Simulation summary

When Ca2CrNbO6 (P21/c, #14) (temperature: 600 K) is calculated with r²SCAN+U, the lattice contribution to the thermal conductivity parallel to a is 3.8 W/m-K, the lattice thermal conductivity along [010] is 3.5 W/m-K and the lattice thermal conductivity κl in the c direction is 3.9 W/m-K.
In the lab, Al2O3 (corundum, R-3c) shows a thermal conductivity of 0.3 W/(cm K), or 30 W/(m K) (in the basal plane, 298 K) and a thermal conductivity of 38.9 W/(m K) (along c, 298 K). We ran r²SCAN on Al2O3 (C2/m) (at 300 K) and found that its lattice contribution to the thermal conductivity parallel to a is 30 W/m-K, its lattice thermal conductivity along [010] is 35 W/m-K and its lattice thermal conductivity κl in the c direction is 22 W/m-K.
We ran r²SCAN+rVV10 on GaGeSe (R-3m) (at 300 K) and found that its lattice contribution to the thermal conductivity parallel to a is 20 W/m-K, its lattice thermal conductivity along [010] is 20 W/m-K and its lattice thermal conductivity κl in the c direction is 2.2 W/m-K.
When SrO2 (C2/c, #15) (temperature: 300 K) is calculated with r²SCAN, the lattice contribution to the thermal conductivity parallel to a is 5.1 W/m-K, the lattice thermal conductivity along [010] is 5.4 W/m-K and the lattice thermal conductivity κl in the c direction is 5.6 W/m-K.
We ran r²SCAN+U+rVV10 on gamma-FeO(OH) (Cmc21) (at 600 K) and found that its lattice contribution to the thermal conductivity is 8.3 W/m-K, its isotopically pure lattice thermal conductivity is 8.3 W/m-K, its lattice thermal conductivity at a grain size of 100 nm is 6.0 W/m-K, its lattice contribution to the thermal diffusivity is 2.3 mm²/s, its constant-volume volumetric heat capacity ρc_v is 3.63 MJ/(m³ K) and its heat-capacity-weighted anharmonic linewidth (% of frequency) is 5.6.
When o-TbMnO3 (temperature: 600 K) is calculated with r²SCAN+U, the lattice contribution to the thermal conductivity parallel to a is 2.8 W/m-K, the lattice thermal conductivity along [010] is 3.6 W/m-K and the lattice thermal conductivity κl in the c direction is 3.0 W/m-K.
When Mn5CrO12 (C2/m) (at 600 K) is calculated with r²SCAN+U+rVV10, the lattice contribution to the thermal conductivity parallel to a is 36 W/m-K, the lattice thermal conductivity along [010] is 33 W/m-K and the lattice thermal conductivity κl in the c direction is 2.9 W/m-K.
We ran r²SCAN on ordered Mg0.75Hg0.25O (Pmn21, #31) (temperature: 600 K) and found that its lattice contribution to the thermal conductivity parallel to a is 5.0 W/m-K, its lattice thermal conductivity along [010] is 3.9 W/m-K and its lattice thermal conductivity κl in the c direction is 6.2 W/m-K.